PET-OMat-S (machine-learned potential) run on Ag3 Al2 Y1 (Cmmm) finished: cell volume (12 atoms) = 232.1 Å³
PBEsol run on Pb2CdS3 (Cmcm) finished: cell volume (24 atoms) = 572.0 Å³
PET-OMAD-S (machine-learned potential) run on N2 Nb1 Ta1 (Pmc2₁) finished: cell volume (8 atoms) = 101.4 Å³, volume per atom = 12.68 Å³
r2SCAN run on Mg1 O5 Zr2 (Cmcm) finished: cell volume (Z = 4) = 430.7 Å³, volume per atom = 13.46 Å³
PBEsol run on 4H-Ge (P6₃/mmc) finished: cell volume = 183.7 Å³, number of atoms in the cell = 8
WC run on 3R-CuInO₂ finished: cell volume (hexagonal axes, 12 atoms) = 165.7 Å³
r2SCAN+rVV10 run on K6Au2SiO4 (F-43m) finished: cell volume (Z = 4) = 1278 Å³
AM05 run on Ge3Si (P3m1) finished: cell volume = 178.3 Å³, number of formula units Z = 2
PET-OMat-S (machine-learned potential) run on Ag2 Ge1 Mn1 Se4 (I-42m) finished: cell volume (16 atoms) = 416.8 Å³
r2SCAN run on Bi1 Ir2 Y5 (I4/mcm) finished: cell volume (Z = 4) = 835.2 Å³
r2SCAN run on Ag6 Ca1 Ga2 (P4/mmm) finished: cell volume (Z = 1) = 170.9 Å³
r2SCAN run on Sc1 Si1 (Cmcm) finished: cell volume (16 atoms) = 290.1 Å³, volume per atom = 18.13 Å³
HSE06+D3 run on Ga6 Mg5 S6 Se9 Sn1 (P31m) finished: cell volume = 587.0 Å³, number of atoms in the cell = 27
PBEsol run on Hf1 Ta3 V4 (Cmmm) finished: cell volume = 252.7 Å³, number of formula units Z = 2
PBEsol run on Cu3 Ni7 (C2/m) finished: cell volume = 212.7 Å³, number of formula units Z = 2, volume per atom = 10.63 Å³
r2SCAN run on Be1 Ga2 Mn4 Ti1 (R3m) finished: cell volume (hexagonal axes, 24 atoms) = 329.5 Å³
PBE+U run on Eu2 Ni2 Tl1 (P4/mbm) finished: cell volume (10 atoms) = 232.4 Å³, volume per atom = 23.24 Å³
PBEsol+SOC run on Mg1 Se3 Si1 (R-3) finished: cell volume (hexagonal axes) = 629.6 Å³, number of atoms in the cell = 30, volume per atom = 20.99 Å³
PBEsol run on S3 Se1 Sn1 W1 (Imm2) finished: cell volume = 546.8 Å³, number of atoms in the cell = 24
r2SCAN run on 2H-AgNiO₂ (P6₃/mmc) finished: cell volume (8 atoms) = 90.48 Å³
r2SCAN run on Pb2SeTe (Pmmn) finished: cell volume = 257.3 Å³, number of formula units Z = 2
PET-OMAD-S (machine-learned potential) run on Al4 Ca1 Pd2 Si2 Sr1 (C2) finished: cell volume (20 atoms) = 373.3 Å³
r2SCAN run on Hf4 Mg1 N2 Se1 (P-6m2) finished: cell volume = 129.6 Å³, number of atoms in the cell = 8
PBEsol run on fluorite TiO₂ finished: cell volume = 109.4 Å³, number of atoms in the cell = 12, volume per atom = 9.116 Å³